crystal	space group	method	me* [m_e]
KCuC₂	P4/mmm	PBEsol	0.53